Calculated properties

## HfCu4In [F-43m]
r²SCAN results
colour CIELAB (L*): 87
colour CIELAB (a*): -1
colour CIELAB (b*): 8
colour CIELAB (C*): 8